Within r2SCAN+rVV10, Ag$_{2}$MoCl$_{6}$ in R-3, No. 148 is found to have a net magnetic moment of 2.00 μB per formula unit. Cd$_{3}$MnO$_{4}$ in Pm-3m, No. 221 was studied in PBE, where its net magnetic moment equals 0.00 μB per formula unit.